Simulation summary

cadmium metagermanate ilmenite; DFT-r2SCAN; energy spacing of the two uppermost valence bands 0.00 eV